Calculated properties

compound; space group; system; method; remark; result; measured
Er2GeNi; #38; -; r2SCAN; -; "rigidity modulus 44 GPa; Young's modulus 113 GPa"; -
bismuthinite (bismuth sulfide); #62; (100) biaxial strain, ε = -0.75%; rVV10; -; calculated band gap Eg 1.23 eV; unstrained Bi2S3 (orthorhombic, Pnma): band gap 1.3 eV
Ca8MgAu2; C2/m; -; r2SCAN; -; "average Bader volume per Ca atom 20.9 Å3; average Bader volume per Mg atom 75.4 Å3; average Bader volume per Au atom 64.1 Å3"; -
half-Heusler AsHfRh; -; -; r2SCAN shifted to the HSE06 gap; -; "α at 589 nm (direct transitions only) 9.3 per μm; theoretical maximum power conversion efficiency of a 0.5 μm thick solar cell from direct absorption 29.5 %"; -
AgBaS5; #15; -; r2SCAN+rVV10; -; "Im ε_inter at ħω = 0.5 eV 12; Im ε_inter at ħω = 0.75 eV 9.6; Im ε_inter at ħω = 1 eV 4.8; Im ε_inter at ħω = 1.25 eV 2.4; Im ε_inter at ħω = 1.5 eV 3.4; Im ε_inter at ħω = 2 eV 1.5"; -
Nb5WMn4; P4/mmm; -; r2SCAN; -; "rigidity modulus 88.9 GPa; Young's modulus 236 GPa; Poisson's coefficient ν 0.33; ρ_calc 9.74 g cm⁻³; B 231 GPa; universal elastic anisotropy (AU) 0.69"; -
CuN3Zr2; #71; -; r2SCAN; -; formation enthalpy -1.31 eV atom⁻¹; -
Au2Ca2Cu; #71; -; r2SCAN; -; formation enthalpy -0.60 eV atom⁻¹; -
tin disulfide; #227; cobalt substituting for tin (Co_{Sn}); r2SCAN, against HSE06's band edges; -; "acceptor level above the VBM 0.96 eV; energy separation between the deepest defect level and the nearest band edge 0.96 eV"; -
LaAsTe(100) [Pnma] on top of La2Si2O7(001) [P21/c]; -; -; r2SCAN+rVV10; -; "work of separation (WoS) 1.14 J/m²; shortest interatomic distance across the interface 2.35 Å; interfacial dipole -1.27 eV"; -
ReRuTa3; #123; -; r2SCAN; -; "real relative permittivity (n² − k²) at 633 nm 5.4; imaginary part of the relative permittivity at 633 nm 31"; -
C18H17IO3; P21; -; r2SCAN+rVV10; -; "electron DOS effective mass 9.1 mₑ; CB effective density of states at 300 K 6.9e+20 cm^-3; CB1–CB2 separation 0.00 eV; effective mass of a hole (m*h) 4.3 mₑ; hole DOS mass mdh 5.2 mₑ; effective valence band density of states (300 K) 2.9e+20 cm^-3"; -
HfO3Pu; #62; -; r2SCAN+U; -; formation enthalpy -3.48 eV atom⁻¹; -
AgAu2BiO; #1; -; r2SCAN+rVV10; -; average volume per atom 18.6 Å3/atom; -
K2SnSe3; P-1; -; r2SCAN+rVV10; -; "averaged K self-IFC 26 N/m; averaged Sn self-IFC 207 N/m; averaged Se self-IFC 90 N/m"; -
Sn(100) [I41/amd] on top of ThGe(100) [Fm-3m]; -; -; r2SCAN+rVV10; -; "work of separation (WoS) 1.42 J/m²; shortest interatomic distance across the interface 3.24 Å; contact potential difference (CPD) 0.156 eV"; -
4H-silicon carbide; #186; silicon interstitial (Si_{i}); r2SCAN with HSE06 band edges; further charges may be stable; "(+4/+2) defect level above the top of the valence band 1.23 eV; (+4/+2) defect level below the bottom of the conduction band 1.91 eV; (+2/0) defect level above the top of the valence band 2.52 eV; (+2/0) defect level below the bottom of the conduction band 0.62 eV"; -
Cd3Se2Te; #156; (0001) biaxial strain, ε = +1.5%; r2SCAN; -; lowest optical-branch frequency at the BZ center (negative for an imaginary mode) 19.96 cm⁻¹; -
F6HgKRb; #156; -; r2SCAN; -; E(VB) − E(VB−1) in the spin channel of the valence-band maximum 0.03 eV; -
AsLi2NPu; #140; -; r2SCAN; -; effective mass of electrons 0.43 mₑ; -
dysprosium oxytelluride; #139; -; r2SCAN; -; "high-frequency dielectric constant 6.35; lattice contribution to the permittivity ε_latt 15.8; refractive index n 2.52; birefringence 0.301; sub-bandgap reflectance 0.186; electronic polarizability 14.6 Å³ per formula unit"; -
Ag3Au3Pt2; #69; -; LDA; -; density of states within about 0.4 eV of the Fermi energy 0.373 states/eV per atom; -
Br6SnTlTm; #149; -; r2SCAN+rVV10; -; "electron DOS effective mass 2.2 mₑ; CB effective density of states at 300 K 8.3e+19 cm^-3; CB1–CB2 separation 0.10 eV; effective mass of a hole (m*h) 2.7 mₑ; hole DOS mass mdh 2.6 mₑ; effective valence band density of states (300 K) 1e+20 cm^-3"; -
perovskite strontium hafnium sulfide; -; -; r2SCAN+SOC; -; "intrinsic a-axis conductivity normalised by the relaxation time τ at 900 K 0.00019 ×10¹⁸ per Ω m s; intrinsic electrical conductivity in the b direction divided by the relaxation time at 900 K 0.00024 ×10¹⁸ per Ω m s; intrinsic electrical conductivity in the c direction divided by the relaxation time at 900 K 0.00017 ×10¹⁸ per Ω m s"; -
O3Sr2Zn; #71; -; SevenNet-l3i5 (machine-learned potential); -; average volume per atom 15.3 Å3/atom; -
BiO5PV; #2; -; r2SCAN+U; -; calculated band gap Eg 1.44 eV; -
Y3Zn2In4; C2/m; -; r2SCAN; -; "real relative permittivity (n² − k²) at 633 nm 4.1; imaginary part of the relative permittivity at 633 nm 18"; -
AlCuS4Zn2; #121; nickel substituting for zinc (Ni_{Zn}), in the growth regime where the defect forms most readily; r2SCAN with HSE06 band edges; -; energy of defect formation with the Fermi level at the gap centre 0.28 eV; -
Pb2LaSbO6; R-3; -; HSE06; -; "calculated minimum direct band gap 4.00 eV; calculated electronic band gap Eg with SOC included 3.78 eV; calculated direct gap Eg,dir with spin-orbit coupling included 3.78 eV"; -
Ac2N2S2Zr; #139; -; r2SCAN shifted to the HSE06 gap; -; "calculated offset of the absorption onset above the band gap 0.01 eV; direct absorption onset at α = 10 μm⁻¹ 3.20 eV; α at 589 nm (direct transitions only) 4.4 per μm; theoretical maximum power conversion efficiency of a 0.5 μm thick solar cell from direct absorption 24.2 %"; -
quartz (silica); #154; defect pair of aluminum substituting for silicon and zirconium substituting for silicon (Al_{Si}–Zr_{Si}); HSE06; the host may rearrange around Al_Si–Zr_Si(+1); pair binding energy (Al_{Si} (q = +1) + Zr_{Si} (q = 0) → (Al_{Si}-Zr_{Si}) (q = +1), positive = bound) 0.15 eV; -
Sr2Ca2Ni3C5; C2/m; -; r2SCAN; -; average volume per atom 16.7 Å3/atom; -